First-principles data

1. GeZrO4 in P-4m2: LDA+U unit cell volume (Z = 1) 61.40 Å³
2. RbSb2O4(PO4) in C2/c: r2SCAN unit cell volume 1343 Å³, number of atoms in the cell 96
3. OsBi2 in Pnnm: HSE06 unit cell volume (6 atoms) 142.1 Å³, volume per atom 23.68 Å³
4. TiTaNb2 in Pmmm: HSE06 unit cell volume (4 atoms) 70.64 Å³
5. GeSnO4 in P-6m2: PBEsol unit cell volume 298.3 Å³, number of formula units Z 2
6. CsIrSe2 in R3m: PBEsol unit cell volume (hexagonal axes) 296.5 Å³, number of formula units Z 3
7. Ti4CdC2As in P-6m2: PBEsol unit cell volume 110.3 Å³, number of atoms in the cell 8
8. Ca2Al2SiO7 in P-421m: r2SCAN unit cell volume 296.2 Å³, number of atoms in the cell 24, volume per atom 12.34 Å³
9. CrNi4 in I4/m: r2SCAN unit cell volume 108.1 Å³, number of formula units Z 2
10. stannite Ag2ZnSiSe4 in I-42m: HSEsol unit cell volume (Z = 2) 376.0 Å³
11. GeSi4 in C2: PBEsol unit cell volume (20 atoms) 409.8 Å³
12. Ba4Mg2BiAsSb2 in Pm: HSE06 unit cell volume 370.1 Å³, number of formula units Z 1, volume per atom 37.01 Å³
13. LaRh in Cmcm: r2SCANh unit cell volume 188.6 Å³, number of atoms in the cell 8
14. In2Ga3P5 in R3m: PBEsol unit cell volume (hexagonal axes) 665.1 Å³, number of formula units Z 3
15. VWCN in R3m: LAK unit cell volume (hexagonal axes) 119.8 Å³, number of atoms in the cell 12
16. Co3PdNi in Cmcm: MACE-MPA-0 (machine-learned potential) unit cell volume (Z = 4) 240.2 Å³
17. Si4GeC3 in P3m1: r2SCAN unit cell volume 107.0 Å³, number of formula units Z 1
18. Sr3Sc2Si3O12 in Ia-3d: HSE06 unit cell volume 1974 Å³, number of formula units Z 8
19. Sr15PdTi16O48 in I4mm: HSE06 unit cell volume (Z = 2) 1920 Å³
20. Sr2TiNbO6 in P4/mmm: BLYP unit cell volume (Z = 1) 132.6 Å³
21. BaPtS6 in P-1: PBEsol unit cell volume 228.3 Å³, number of atoms in the cell 8
22. OsTlCl6 in R-3m: r2SCAN unit cell volume (hexagonal axes) 655.3 Å³, number of atoms in the cell 24
23. Mg2Cd3SeS4 in Cm: PET-MAD-S 1.6 (machine-learned potential) unit cell volume 498.3 Å³, number of formula units Z 2, volume per atom 24.91 Å³
24. NaPdGa in Pnma: r2SCAN unit cell volume (12 atoms) 224.6 Å³
25. TiW2S2Se4 in P3m1: vdW-DF3-opt1 unit cell volume (Z = 1) 182.9 Å³
26. CsRbCu2SSe in Amm2: r2SCAN unit cell volume 404.5 Å³, number of atoms in the cell 12
27. FePtO4 in Imm2: CHGNet 0.3.0 (machine-learned potential) unit cell volume (24 atoms) 263.8 Å³, volume per atom 10.99 Å³
28. NiPd7B4 in Cm: PBEsol unit cell volume (24 atoms) 290.5 Å³, volume per atom 12.10 Å³
29. MgSb3 in Cmcm: r2SCAN+rVV10 unit cell volume 449.0 Å³, number of atoms in the cell 16, volume per atom 28.06 Å³
30. CdAlSbS in R3m: r2SCAN unit cell volume (hexagonal axes) 328.0 Å³, number of formula units Z 3
31. TaW3Si8 in C2/m: PET-OMAD-S (machine-learned potential) unit cell volume (Z = 2) 326.8 Å³
32. SrNiO3 (strontium nickelate) in P6_3mc: PBEsol unit cell volume (Z = 2) 118.7 Å³